Calculated properties

Formula & Symmetry & Functional & Result \\
\hline
KAlS₂ & I-42d & r²SCANh & unit cell volume 399.8 Å³; number of atoms in the cell 16; volume per atom 24.99 Å³ \\
GdErV₂O₈ & I-4m2 & MACE-MPA-0 (machine-learned potential) & conventional cell volume (24 atoms) 335.4 Å³ \\
In₅Ga₃As₈ & R3m & r2SCAN & volume of the conventional unit cell (hexagonal axes, 48 atoms) 1265 Å³ \\
CaHgSiS4 & Ama2 & r²SCAN+rVV10 & volume of the conventional unit cell (28 atoms) 624.1 Å³ \\